Simulation summary

At the r2SCAN level, AgAu2Zn6 (space group C2/m) shows a theoretical Eg (with SOC) of 0.00 eV.
At the HSE06 level, a substitutionally disordered alloy of Lu0.7Sc1.3Si2O7 (space group C2/m, #12) shows a theoretical Eg (with SOC) of 6.41 eV, a theoretical smallest direct gap of 6.68 eV, a theoretical band-gap bowing of 1.29 eV and a band gap bowing with SOC of 1.42 eV.
At the r2SCAN level, S3Yb2 (space group Pnma, #62) shows a theoretical Eg (with SOC) of 0.00 eV. Experimentally, S3Yb2 (cubic) has a band gap of 2.38 eV.